When Zr2NbIn [P4/mmm, No. 123] is calculated with r²SCAN, the resistivity times mean free path along worst axis is 28.1 ×10⁻¹⁶ Ω m². When MoRhPt3 [Cm] is calculated with r²SCAN, the resistivity times mean free path along worst axis is 19.9 ×10⁻¹⁶ Ω m². When Li4Ce3Ge4 [Immm, No. 71] is calculated with r²SCAN, the resistivity times mean free path along worst axis is 80.6 ×10⁻¹⁶ Ω m². When YSc2Ni4Si4 [Immm] is calculated with r²SCAN, the resistivity times mean free path along worst axis is 37.2 ×10⁻¹⁶ Ω m². We ran r²SCAN on NbZnAl2 [P4/mmm, No. 123] and found that its resistivity times mean free path along worst axis is 11.6 ×10⁻¹⁶ Ω m². We ran r2SCAN+U+rVV10 on AgCuBr3 [C2/c, No. 15] and found that its resistivity times mean free path along worst axis is 44.4 ×10⁻¹⁶ Ω m². When Co7Al3 [C2/m, No. 12] is calculated with r²SCAN, the resistivity times mean free path along worst axis is 14.6 ×10⁻¹⁶ Ω m² and the spin polarisation of current is 82 %. We ran r²SCAN on NpIr2B2C [I4/mmm, No. 139] and found that its resistivity times mean free path along worst axis is 15.5 ×10⁻¹⁶ Ω m² and its spin polarisation of current is 4 %.